Simulation summary

Within SCAN, MnPSe3 (space group R-3) (remark: in its own antiferromagnetic order) is found to have a magnetic moment of 0.00 Bohr magnetons per atom.

Within r²SCAN+rVV10 shifted to the HSE06 gap, C10H6O6 (space group C2/c) is found to have a refractive index extrapolated to infinite wavelength of 1.82, an electronic dielectric constant of 3.33, an index of refraction n for 589 nm light of 1.92, a Δn (long-wavelength limit) of 0.483, a Δn at 589 nm of 0.631 and an Abbe value of 9.3.

Ca4ZnIn3 (space group P4/mmm) was studied in r2SCAN meta-GGA, where its occupation n_3d per Zn atom equals 10, its occupied Zn 3d band center relative to the Fermi level equals -7.15 eV, its occupation n_5s per In atom equals 1.6, its occupied In 5s band center relative to the Fermi level equals -5.24 eV, its occupation n_5p per In atom equals 2.8 and its occupied In 5p band center relative to the Fermi level equals -1.53 eV.

TaB on O-terminated diamond(001) was studied in r²SCAN with HSE06 band edges (remark: this method failed its lab check), where its n-type Schottky barrier height equals 3.42 eV and its p-type Schottky barrier height equals 1.87 eV.

CaGe4O9 (space group P321) was studied in G0W0@r²SCAN, before the exciton, where its calculated E_g (G0W0, no excitonic correction) equals 6.08 eV.

Within r2SCAN meta-GGA, Mn3Ge2 (space group R-3m) is found to have an enthalpy of formation of -0.12 eV per atom.

Within HSE06+BSE, Mg6GeO8 (space group Fm-3m) (under biaxial strain of +1.6% in the (001) plane) is found to have a n_BSE(589 nm) of 1.827.

Within r²SCAN + SOC, n-type carriers in MgInF5 (space group C2/c) is found to have a peak relaxation-time-normalized power factor at 300 K of 3.2 ×10¹⁰ W/(m K² s), a peak relaxation-time-normalized power factor at 600 K of 8.7 ×10¹⁰ W/(m K² s) and a peak relaxation-time-normalized power factor at 900 K of 16 ×10¹⁰ W/(m K² s).

Within DFT (PBEsol), RbNaTeI6 (space group P312) is found to have a G_Hill of 2.02 GPa, a polycrystalline Young's modulus (Hill) of 5.51 GPa, a c11 of 12.74 GPa, a c12 of 8.73 GPa and a c13 of 5.70 GPa.

CaSnTi2O6 (space group P4mm) was studied in r2SCAN meta-GGA, where its volume per atom equals 12.7 Å³ per atom.

Ba2FeO4 (space group P21/c) was studied in r²SCAN+U, where its calculated minimum vertical gap between the valence and conduction bands equals 1.22 eV.

Ba6RhIn2 (space group P21/c) was studied in r2SCAN meta-GGA, where its bulk modulus K equals 14 GPa.

Within r2SCAN meta-GGA, Hf6FeGe2 (space group P-62m) is found to have a D(E_F) of 0.79 per eV per atom.

La2Ni4GeSi3 (space group P-4m2) was studied in r2SCAN meta-GGA, where its ⟨V_Bader⟩(La) equals 19.8 Å^3, its ⟨V_Bader⟩(Ni) equals 14.6 Å^3, its ⟨V_Bader⟩(Ge) equals 16.4 Å^3 and its ⟨V_Bader⟩(Si) equals 16.3 Å^3.

MnCrAl (space group P4/nmm) was studied in DFT (PBEsol), where its lowest zone-center optical phonon frequency (negative if imaginary) equals 165.1 cm⁻¹.

Zr3RhAl3Ge2 (space group P-62m) was studied in r2SCAN meta-GGA, where its bulk resistivity times mean free path along the axis where the product is largest equals 45.1 ×10⁻¹⁶ Ω m².

Within optB88-vdW, In5AsSb4 (space group R3m) (under biaxial strain of +3% in the (0001) plane) is found to have a volume per atom of 36.7 Å³ per atom.

Within DFT (PBEsol), Ba3Zr2PbO9 (space group P-3m1) (under biaxial strain of -2.25% in the (0001) plane) is found to have a ⟨ε_∞⟩ of 5.057, an orientationally averaged refractive index in the long-wavelength limit of 2.249 and a n_e − n_o of 0.028.

Within r2SCAN meta-GGA, ScCo6Ge4Si2 (space group P6/mmm) is found to have a magnitude of C_Q(Co) of 20.2 MHz, a position of the highest-frequency peak in the cobalt NQR spectrum of 4.14 MHz, an EFG tensor eigenvalue V_zz for Si of -6.62 ×10²¹ V/m² and an EFG asymmetry (Si) of 0.00.

BaSn2O3 (space group Cmcm) was studied in r2SCAN meta-GGA, where its volume per atom equals 20.8 Å³ per atom.

LaHf2F11 (space group Ibam) was studied in r2SCAN meta-GGA, where its effective mass of holes in the b direction equals 7.2 m0, its hole effective mass along the a axis equals 12 m0 and its hole effective mass along the c axis equals 13 m0.

Within r²SCAN+rVV10 with HSE06 band edges, Te_Zn in defect chalcopyrite ZnAl2Te4 is found to have an ε(1-/2-) − E_v of 1.55 eV and an E_c − ε(1-/2-) of 0.90 eV.

Within r2SCAN meta-GGA, Cu3Ni4ZrO12 (space group Im-3) is found to have an avg. spin mag. moment per Ni (own + induced) of 1.25 μB.

Within r2SCAN meta-GGA, BaPdPtAl5 (space group Imm2) (remark: metallic, and in good metals electrons carry most of the heat) is found to have a bulk-to-shear modulus ratio of 1.47, a longitudinal wave velocity of 4.87 km s⁻¹, a shear sound velocity of 2.91 km s⁻¹, a mean sound speed of 3.22 km s⁻¹, a Debye temperature θ_D of 353 K and a κ_ph,min of 0.81 W m⁻¹ K⁻¹.

Ag2Zn2AlGaTe6 (space group P1) was studied in HSE06 hybrid DFT, where its lowest zone-center optical phonon frequency (negative if imaginary) equals 35.10 cm⁻¹.

V_S in Ag2GaAlS4 (space group I-4) was studied in DD-RSH-CAM, where its ε(2+/0) − E_v equals 1.37 eV, its E_c − ε(2+/0) equals 1.96 eV, its ε(0/1-) − E_v equals 2.67 eV, its E_c − ε(0/1-) equals 0.66 eV, its ε(1-/2-) − E_v equals 3.23 eV and its E_c − ε(1-/2-) equals 0.10 eV.

Rb2ZrCl4F2 (space group C2/m) was studied in r²SCAN+rVV10, where its EFG tensor eigenvalue V_zz for Rb equals 2.60 ×10²¹ V/m², its EFG asymmetry (Rb) equals 0.73, its magnitude of C_Q(Rb) equals 8.39 MHz, its position of the highest-frequency peak in the rubidium NQR spectrum equals 4.55 MHz, its EFG tensor eigenvalue V_zz for Zr equals -16.7 ×10²¹ V/m² and its EFG asymmetry (Zr) equals 0.04.

Within r²SCAN + SOC, n-type carriers in ZrP2Se6 (space group R3) is found to have a S (900 K, doping 1e+18 cm⁻³) of -764 uV/K, a S (900 K, doping 1e+19 cm⁻³) of -566 uV/K, a S (900 K, doping 1e+20 cm⁻³) of -368 uV/K and a S (900 K, doping 1e+21 cm⁻³) of -168 uV/K.

Within r2SCAN meta-GGA, ZrP2S6 (space group P42/m) is found to have a splitting of the top two valence bands of 0.00 eV.

La3AsTe3 (space group P213) was studied in r²SCAN+rVV10, where its area-averaged γ of the equilibrium crystal shape (ECS) equals 0.79 J/m2, its flatness of the minimum-surface-energy crystal shape equals 1, its elongation of the equilibrium crystal shape equals 1, its sphericity of the equilibrium crystal shape equals 0.98 and its formation energy ΔE_f for a 5 nm crystallite equals -1.666 eV per atom.

Within r²SCAN shifted to the HSE06 gap, Na8TiAs4 (space group Fd-3m) is found to have a 589 nm absorption coefficient due to k-conserving transitions of 17 per μm and an ideal solar conversion efficiency of a 0.5 micron thick PV cell without phonon-assisted absorption of 23.6 %.

Cs2GaBSe4 (space group C2) was studied in r²SCAN+rVV10, where its EFG tensor eigenvalue V_zz for Ga equals -2.38 ×10²¹ V/m², its EFG asymmetry (Ga) equals 0.39, its magnitude of C_Q(Ga) equals 9.84 MHz, its position of the highest-frequency peak in the gallium NQR spectrum equals 5.05 MHz, its EFG tensor eigenvalue V_zz for B equals 0.101 ×10²¹ V/m² and its EFG asymmetry (B) equals 0.16.